Simulation summary

orthorhombic Ga1 La2 Rh2 (Immm) by r²SCAN => Fermi-level DOS projected onto La 5d orbitals (per eV per La atom) 0.63, Fermi-level DOS projected onto La 4f orbitals (per eV per La atom) 0.088, Fermi-level DOS projected onto Rh 4d orbitals (per eV per Rh atom) 0.42, Fermi-level DOS projected onto Ga 4s orbitals (per eV per Ga atom) 0.047, Fermi-level DOS projected onto Ga 4p orbitals (per eV per Ga atom) 0.72
monoclinic In2 Pd4 Sr3 (C2/m) by r²SCAN => volume-normalised absorption cross-section of a small spherical particle in water over 400–700 nm 33 μm²/μm³, volume-normalised absorption cross-section of a small spherical particle in water over 700–1350 nm 6.3 μm²/μm³
tetragonal Ca2 Sb1 (P4/nmm) by r2SCAN+SOC => density of states N(E) averaged over approximately E_F ± 0.2 eV 0.971 states/eV per atom
orthorhombic Ba2 Sn3 Zn5 (Ibam) by r²SCAN => Ba 5p orbital occupancy per atom 6.0, occupied Ba 5p band center relative to the Fermi level -13.70 eV, Zn 3d orbital occupancy per atom 10, occupied Zn 3d band center relative to the Fermi level -7.47 eV, Sn 5s orbital occupancy per atom 1.7, occupied Sn 5s band center relative to the Fermi level -7.36 eV